Within GGA-PBE, Ni2 Sm1 Sn2 [P2₁/m] is found to have a conventional cell volume of 199.1 Å³ and a number of formula units Z of 2. Within GGA-PBEsol, FrLuO<sub>2</sub> [P6<sub>3</sub>/mmc, hexagonal] is found to have a volume of the conventional unit cell (Z = 2) of 143.5 Å³. Within r²SCAN, Al<sub>3</sub>B<sub>2</sub>Sb<sub>3</sub>As<sub>2</sub> [R3m, rhombohedral] is found to have a unit-cell volume (hexagonal axes, Z = 3) of 679.9 Å³. Fe<sub>3</sub>Pt<sub>2</sub>Ni<sub>2</sub> [P-1, triclinic] was studied in MACE-MPA-0 (machine-learned potential), where its cell volume V equals 90.96 Å³ and its number of atoms in the cell equals 7. Within r²SCAN+SOC, Sr<sub>2</sub>Ti<sub>2</sub>As<sub>2</sub>OF<sub>2</sub> [I4/mmm, tetragonal] is found to have a unit-cell volume of 318.2 Å³ and a number of atoms in the cell of 18. Within r²SCAN, BeZnGe2N4 [Ama2] is found to have a conventional cell volume (32 atoms) of 331.1 Å³ and a volume per atom of 10.35 Å³. NaTi<sub>5</sub>O<sub>4</sub> [P6<sub>3</sub>/mmc, hexagonal] was studied in r²SCAN+rVV10, where its unit cell volume equals 227.2 Å³ and its number of atoms in the cell equals 20. Within r²SCAN+U, Mn<sub>2</sub>(PO<sub>4</sub>)(P<sub>2</sub>O<sub>7</sub>) [P-1, triclinic] is found to have a volume of the conventional unit cell of 382.4 Å³ and a number of atoms in the cell of 32. Within r²SCAN, RuCo<sub>2</sub>NiSi<sub>8</sub> [Pmmm, orthorhombic] is found to have a cell volume V of 158.1 Å³ and a number of formula units Z of 1. Within revTPSS, BGO (bismuth germanate) is found to have a volume of the conventional unit cell of 1176 Å³ and a number of formula units Z of 4. TmPt<sub>2</sub>B [P6<sub>2</sub>22, hexagonal] was studied in r²SCAN, where its unit-cell volume equals 190.3 Å³ and its number of formula units Z equals 3. Within r²SCAN+rVV10, ZrS<sub>2</sub> (zirconium disulfide) [R-3m, rhombohedral] is found to have a cell volume V (hexagonal axes, Z = 3) of 225.4 Å³. BaCaIr<sub>2</sub>O<sub>8</sub> [C2, monoclinic] was studied in r²SCAN, where its unit cell volume equals 372.9 Å³ and its number of formula units Z equals 2. Within Stillinger-Weber (force field), HgCd<sub>5</sub>Te<sub>6</sub> [Cm, monoclinic] is found to have a unit cell volume of 814.4 Å³, a number of atoms in the cell of 24 and a volume per atom of 33.93 Å³. Within GGA-PBEsol, Pt<sub>3</sub>PdGeSi<sub>3</sub> [Pm, monoclinic] is found to have a unit cell volume of 120.8 Å³ and a number of formula units Z of 1. Within PBE+U, Bi<sub>2</sub>MnTe<sub>4</sub> (manganese bismuth telluride) [R-3m, rhombohedral] is found to have a unit cell volume (hexagonal axes) of 715.7 Å³ and a number of formula units Z of 3.